Computed values

- V2B3 (#63), biaxial ε_∥ = +1%, (001) plane: r2SCAN meta-GGA longest distance from B to its first shell of neighbours 1.759 Å, strain normal to the (001) plane -0.351 %